Computed values

Within r²SCAN, orthorhombic ZnBeSe₂ in Pmc2₁ (remark: signs depend on the cell's orientation) is found to have a second-harmonic coefficient (d33) of 13.9 pm/V, a second-harmonic coefficient (d32) of -5.74 pm/V and a second-harmonic coefficient (d31) of -4.17 pm/V.
Within r²SCAN, rhombohedral Mg₂HfBiO₆ in R3 (+2.4% biaxial strain parallel to (0001), zero out-of-plane strain) is found to have a density of states within about 0.2 eV of the Fermi level of 0.480 states/eV per atom and a mean in-plane stress, positive in tension of 8.219 GPa.
Within r²SCAN, ScPdAs in P21/m is found to have a calculated band gap of 0.0 eV.
monoclinic Mg₃Zn₃SnO₈ in C2/m (in the Mg₃Zn₃GeO₈ lattice) was studied in DD-RSH-CAM, where its calculated band gap equals 5.8 eV.
tetragonal Y₂Fe₃CoSi₄ in P4̄m2 was studied in r²SCAN, where its mean field temperature equals 1140 K, its Curie Weiss temperature equals 1090 K and its magnon bandwidth equals 550 meV.
ScSb3Te6 in R-3m was studied in evGW0 from r2SCAN, where its least direct gap by evGW0 equals 1.32 eV.
Within r2SCAN+rVV10, orthorhombic Sr₂BrCl₃ in Amm2 is found to have a hole mass (along b) of 2.3 m_e, a hole mass (along c) of 3.0 m_e and a hole mass (along a) of 3.6 m_e.
rhombohedral Ti₈Pb₃SiN₄ in R3̄m was studied in r²SCAN, where its density of states within about 0.4 eV of the Fermi level equals 0.643 states/eV per atom and its energy of mixing from Ti2PbN and Ti2SiN in the R-3m structure equals 34.37 meV/atom.